Within DFT (r2SCAN), Ta₄AuC₂P (space group P6̄m2, No. 187) is found to have an average Bader volume per Ta atom of 12.4 Å^3, an average Bader volume per Au atom of 23.0 Å^3, an average Bader volume per C atom of 11.5 Å^3 and an average Bader volume per P atom of 17.6 Å^3. Within r2SCAN+U, Mg₆NiO₈ (space group Fm3̄m, No. 225) is found to have a specific heat capacity at constant volume c_V (T = 298 K) of 0.803 kJ/(kg K). Within B3LYP, LiCu₇P₈N₁₆ (space group I4̄, No. 82) is found to have a computed E_g of 3.93 eV. the Ca₃Cu₂O₅(001) surface (space group Immm, No. 71) (top layer O, then Ca, from the bulk band edges) was studied in hybrid DFT (HSE06), where its surface IP equals 4.72 eV. Within DFT (r2SCAN), CuAgAuGa (space group F4̄3m, No. 216) is found to have a compression modulus of 129 GPa. Within hybrid DFT (HSE06), CuAuIn₂Te₄ (space group I4̄, No. 82) is found to have an E_f of -0.38 eV/atom. Within DFT (r2SCAN), In4B (space group P2/m) is found to have an E_f of 0.06 eV/atom. Within DFT (r2SCAN), Cs₃Sn₂(SO₄)₂Cl₃ (space group C2/m, No. 12) is found to have a compression modulus of 20 GPa. Within DFT (r2SCAN), neutral Cu at an interstitial site in SnAl₂O₄ (space group Ama2, No. 40) (42-site supercell, all Δμ = 0 relative to the elemental phases) is found to have a ΔE_f of 3.15 eV. Within DFT (r2SCAN), TaNb₂Au (space group Cmmm, No. 65) is found to have an imaginary part of the interband dielectric function at 0.5 eV of 93, an imaginary part of the interband dielectric function at 0.75 eV of 60, an imaginary part of the interband dielectric function at 1 eV of 49, an imaginary part of the interband dielectric function at 1.25 eV of 42, an imaginary part of the interband dielectric function at 1.5 eV of 36 and an imaginary part of the interband dielectric function at 2 eV of 21. orthorhombic CuGeO₃ was studied in r2SCAN+rVV10, where its EFG tensor eigenvalue V_zz for Cu equals -11.7 ×10²¹ V/m², its electric field gradient asymmetry η at the copper nucleus equals 0.16, its modulus of the copper nuclear quadrupole coupling e²Qq/h equals 62.1 MHz, its highest-frequency Cu NQR line equals 31.2 MHz, its EFG tensor eigenvalue V_zz for Ge equals -3.67 ×10²¹ V/m² and its electric field gradient asymmetry η at the germanium nucleus equals 0.14. Within DFT-PBEsol, TiTaCu (space group P4/nmm) is found to have a density of states N(E) averaged over approximately E_F ± 0.2 eV of 0.909 states/eV per atom. Within r2SCAN+rVV10, TiOCl3 (space group P21) is found to have an electron effective mass along a of 1.1 m₀ and an electron effective mass along the b axis of 10 m₀. Sr3Fe2O5Br2 (space group I4/mmm) was studied in r2SCAN+U+rVV10, where its specific heat capacity at constant volume c_V (T = 298 K) equals 0.419 kJ/(kg K). Nb5Al3 (space group Cmmm) was studied in DFT (r2SCAN), where its frequency of the lowest Γ-point optical mode (negative values denote imaginary frequencies) equals 146.2 cm⁻¹. Within r2SCAN0, A15 Nb₃Pb is found to have a magnetic moment of 0.18 μB per atom. Within DFT (r2SCAN), CaWB₄ (space group Cmmm, No. 65) is found to have a shear elastic modulus of 179 GPa and a Young modulus of 416 GPa. MnC₄N₆ (space group P4₂/mnm, No. 136) was studied in DFT (r2SCAN), where its pressure coefficient of the highest-frequency mode equals 4.3 cm-1/GPa, its Grüneisen parameter of the highest-frequency mode equals 0.03, its minimum mode Grüneisen parameter for frequencies at or above 50 cm-1 equals -2.3 and its modulus of volume elasticity equals 18 GPa. A Sc atom occupying a Hf lattice site paired with a Ta atom occupying a Hf lattice site in baddeleyite-type HfO₂ was studied in hybrid DFT (HSE06) (remark: shallow levels aren't counted), where its highest stable charge state equals 1 e and its lower limit of the stable charge-state range equals -2 e. double perovskite Ba₂CdWO₆ (space group Fm3̄m, No. 225) was studied in DFT (r2SCAN), where its mean atoms-in-molecules (AIM) charge on Ba equals 1.62 e, its mean atoms-in-molecules (AIM) charge on Cd equals 1.35 e, its mean atoms-in-molecules (AIM) charge on W equals 3.12 e and its mean atoms-in-molecules (AIM) charge on O equals -1.28 e. Within DFT (r2SCAN), Ta₅W (space group C2/m, No. 12) is found to have a per-atom electron population of the occupied Ta(5d) states of 4.0, a mean energy of the filled tantalum 5d states measured from the Fermi level of -1.83 eV, a per-atom electron population of the occupied W(5d) states of 5.0 and a mean energy of the filled tungsten 5d states measured from the Fermi level of -2.02 eV. Sr₂K₃TlO₄ (space group Cm, No. 8) was studied in rVV10, where its shear modulus (VRH average) equals 13.47 GPa, its VRH Young's modulus equals 34.61 GPa, its highest Γ-point phonon frequency of the simulation cell equals 395.5 cm⁻¹, its enthalpy of mixing ΔH_mix from the R3̄m end members SrTl₂O₂ and SrK₂O₂ equals -76.14 meV per atom, its ν_VRH equals 0.285 and its polycrystalline longitudinal sound velocity equals 3.226 km/s. Within r2SCAN+rVV10, Sr₂Bi₂W₃SiO₁₆ (space group P4̄, No. 81) is found to have a computed E_g of 3.58 eV. Rb3Ca2BiO6 (space group C2/m) was studied in DFT (r2SCAN), where its second-order elastic constant C46 equals 5.3 GPa.